Computed values

SrCu15ZnGa8Al7Te32 [P1] by HSEsol -> unit cell volume (Z = 1) 1739 Å³
PbFCl-type LaSF by r²SCAN+rVV10 -> conventional cell volume (Z = 2) 113.2 Å³